Computed values

We ran HSE06+BSE on F₆LiNb (C2/m) and found that its ground-state direct-exciton binding energy is 3.815 eV, its EX (lowest bright state) is 4.832 eV and its BSE refractive index at 589 nm is 1.562.